{"compound": "orthorhombic AlV6W5", "space_group": "Cmmm", "method": "r2SCAN", "enthalpy of formation [eV per atom]": -0.10}
{"compound": "tetragonal Al2BGdOs2", "space_group": "P4/mmm", "method": "r2SCAN", "enthalpy of formation [eV per atom]": -0.56}
{"compound": "orthorhombic F7KMn2", "space_group": "Cmmm", "method": "LDA", "remark": "doubtful: it includes the strain energy of another functional's geometry", "enthalpy of formation [eV per atom]": -2.78}
{"compound": "monoclinic AuCu11O16RbSr3", "space_group": "Cm", "method": "HSE06", "enthalpy of formation [eV per atom]": -1.08}
{"compound": "hexagonal InLuO3", "space_group": "P63cm", "method": "r2SCAN", "enthalpy of formation [eV per atom]": -2.82}
{"compound": "trigonal AsB6P2Sb3", "space_group": "P3m1", "method": "AM05", "enthalpy of formation [eV per atom]": 0.17}
{"compound": "hexagonal BPt2Sr", "space_group": "P6222", "method": "r2SCAN", "enthalpy of formation [eV per atom]": -0.78}
{"compound": "TiVPtSe6", "space_group": "Cm", "method": "MS-B86bl", "remark": "doubtful: it includes the strain energy of another functional's geometry", "enthalpy of formation [eV per atom]": -0.67}
{"compound": "orthorhombic Ca4O8RuTi", "space_group": "Cmmm", "method": "r2SCAN", "enthalpy of formation [eV per atom]": -2.88}
{"compound": "ZrSc2Pt3Cd3", "space_group": "Amm2", "method": "PET-OMAD-S (machine-learned potential)", "enthalpy of formation [eV per atom]": -0.73}
{"compound": "triclinic C20H10ClN5OS", "space_group": "P-1", "method": "r²SCAN+rVV10", "enthalpy of formation [eV per atom]": 0.02}
{"compound": "tetragonal BiGaMg2", "space_group": "P4/mmm", "method": "r2SCAN", "enthalpy of formation [eV per atom]": -0.08}
{"compound": "trigonal Cu2Pt", "space_group": "P-3m1", "method": "mBEEF", "enthalpy of formation [eV per atom]": -0.14}
{"compound": "orthorhombic AlGaIn2P4", "space_group": "Amm2", "method": "PET-OMAD-S (machine-learned potential)", "enthalpy of formation [eV per atom]": -0.33}
{"compound": "V6AlZn", "space_group": "Amm2", "method": "PBEsol", "enthalpy of formation [eV per atom]": -0.06}
{"compound": "Tb4CoCd", "space_group": "F-43m", "method": "r2SCAN", "enthalpy of formation [eV per atom]": -0.22}